Computed values

Formula  Space group  System  Method  Remark  Result  experiment
Pd$_{2}$MgBa  R$\bar{3}$m  -  DFT-r2SCAN  -  bulk modulus 43 GPa  -
potassium yttrium tungstate  C2/c  -  DFT-HSE06  -  electronic permittivity 3.83; refractive index 1.96; birefringence 0.070; reflectance below the gap 0.105; electronic polarisability 18.3 Å³ per formula unit  refractive index = 2.01 (monoclinic I2/c, at 1000 nm, middle principal value)
Ti$_{2}$Zr  Cmcm  -  DFT-r2SCAN  -  resistivity times mean free path along worst axis 20.9 ×10⁻¹⁶ Ω m²  -
Ir2RhAl3  Cmmm  -1% biaxial strain in the (001) plane  DFT-r2SCAN  -  volume 13.2 Å³/atom  -
C$_{4}$H$_{6}$ClCuN$_{10}$  P2/c  -  r2SCAN+rVV10  -  electrons per atom (filled shells, H 1s) 0.6; band centre from the valence band top (filled shells, H 1s) -6.36 eV; electrons per atom (filled shells, Cl 3p) 5.7; band centre from the valence band top (filled shells, Cl 3p) -2.13 eV  -
Pd$_{4}$RhNi  C2/m  -  DFT-r2SCAN  -  bulk modulus 188 GPa  -
lithium orthoantimonate  P2/c  Ni$_{\mathrm{Li}}$, site multiplicity 2, Wyckoff letter e, coordinates 0 0.65 0.25  r2SCAN with HSE06 band edges  further charges may be stable  zero phonon line (electron capture at charge +2) 3.83 eV; relaxation energy (electron capture at charge +2) 1.30 eV; mean phonon energy (electron capture at charge +2) 69 meV; lower bound on the Huang Rhys factor (electron capture at charge +2) 18.8; classical barrier to nonradiative capture (electron capture at charge +2) 1.23 eV; emission peak if radiative (electron capture at charge +2) 2.53 eV  -
CaAg2(CO3)2  P-3  -  r2SCAN+SOC  -  valence spin splitting 0.00 meV; valence spin splitting coefficient α 0.00 eV Å; conduction spin splitting 0.00 meV; conduction spin splitting coefficient α 0.00 eV Å  -
Fe$_{12}$Ca$_{2}$As$_{7}$  Pm  -  DFT-r2SCAN  -  mean Bader charge (Ca) 1.34 e; mean Bader charge (Fe) 0.41 e; mean Bader charge (As) -1.09 e  -
β-Li3TaO4  C2/c  Li on Ta's site  DFT-HSE06  -  transition level above valence band (+3/+2) 0.41 eV; transition level below conduction band (+3/+2) 5.80 eV; transition level above valence band (-1/-2) 2.59 eV; transition level below conduction band (-1/-2) 3.62 eV; transition level above valence band (-2/-4) 3.10 eV; transition level below conduction band (-2/-4) 3.11 eV  -
MnCs$_{2}$Cl$_{5}$Br  I4mm  UUD spin structure  BLYP  -  largest spin moment on one atom 2.924 μB; energy relative to the parallel start -1.114 meV per Mn atom  -
diamond cubic silicon  Fd$\bar{3}$m  (311) surface, 9.8-Å-thick slab passivated with hydrogen  MACE-MPA-0 (machine-learned potential)  -  surface energy relative to the bulk and H2 molecules 0.334 J/m²  -
beta-Ga2O3  C2/m  electrons  r2SCAN+SOC  -  Seebeck coefficient at 300 K (doping 1e+18 per cm³) -322 μV/K; Seebeck coefficient at 300 K (doping 1e+19 per cm³) -143 μV/K; Seebeck coefficient at 300 K (doping 1e+20 per cm³) -38 μV/K  -
CrPtSbO$_{6}$  P4$_{2}$nm  -  r2SCAN+U  -  mean phonon frequency (Pt) 210 cm-1; mean phonon frequency (Cr) 321 cm-1; mean phonon frequency (Sb) 240 cm-1; mean phonon frequency (O) 502 cm-1  -
CrNbSi  P$\bar{6}$2m  -  DFT-PBEsol  -  lattice constant a 6.584 Å; lattice constant c 3.280 Å; density 6.998 g/cm³; mean distance to the nearest neighbour 2.459 Å; shortest distance between two atoms 2.342 Å  a = 6.598, c = 3.359 Å (Fe2P type, X-ray diffraction), density = 6.6 g/cm³ (Fe2P type, direct density measurement)
CrSc$_{2}$SbO$_{8}$  Cmmm  -  DFT-HSE06  -  calculated least direct gap 1.71 eV; calculated band gap with spin-orbit coupling 1.57 eV  -
SrSe(100) [Fm$\bar{3}$m] on GaAs(110) [F$\bar{4}$3m]  -  -  r2SCAN+rVV10  -  work of separation 0.334 J/m²; shortest distance across 2.55 Å; interface dipole -0.865 eV  -
CrB-type vanadium monoboride  -  -  DFT-r2SCAN  -  interband ε2 (0.5 eV) 54; interband ε2 (0.75 eV) 45; interband ε2 (1 eV) 41; interband ε2 (1.25 eV) 37; interband ε2 (1.5 eV) 29; interband ε2 (2 eV) 20  -
Bi$_{2}$Ca$_{2}$O$_{5}$  P$\bar{1}$  conduction electrons  r2SCAN+SOC  -  highest power factor over relaxation time (300 K) 4.0 ×10¹⁰ W/(m K² s); highest power factor over relaxation time (600 K) 3.3 ×10¹⁰ W/(m K² s); highest power factor over relaxation time (900 K) 3.0 ×10¹⁰ W/(m K² s)  -
Ni$_{4}$MnGe  -  thin (100)-oriented layer, thickness ≈ 11 Å, indices referred to the ordered cell, Au substituted for the outermost Ni  DFT-r2SCAN  -  calculated band gap 0.00 eV  -
beta-tellurium trioxide  -  at p = 4 GPa  DFT-r2SCAN  -  lowest optical phonon at the zone centre (negative if imaginary) 231.5 cm⁻¹; mean lattice thermal conductivity at 300 K 69.67 W/(m K); lattice thermal conductivity across the c axis at 300 K 59.04 W/(m K); lattice thermal conductivity along the c axis at 300 K 90.92 W/(m K); mean lattice thermal conductivity at 300 K with a single isotope of each element 72.56 W/(m K)  -
Pt$_{2}$WGe$_{3}$  Pmc2$_{1}$  -  DFT-r2SCAN  -  electrons per atom (filled shells, W 5d) 5.2; band centre from the Fermi level (filled shells, W 5d) -3.04 eV; electrons per atom (filled shells, Pt 5d) 8.9; band centre from the Fermi level (filled shells, Pt 5d) -4.29 eV; electrons per atom (filled shells, Ge 4s) 1.4; band centre from the Fermi level (filled shells, Ge 4s) -9.65 eV  -
MnMgP$_{4}$O$_{12}$  C2/c  temp. 300 K  r2SCAN+U  -  median speed (heat carriers) 2.9 km/s  -
C17H14BrMnN2O4S  P-1  -  r2SCAN+rVV10  -  quadrupole coupling size (S) 38.8 MHz; highest NQR line (S) 21.3 MHz; field gradient Vzz (Br) 32.3 ×10²¹ V/m²; field gradient's asymmetry (Br) 0.07; quadrupole coupling size (Br) 241 MHz; highest NQR line (Br) 120 MHz  -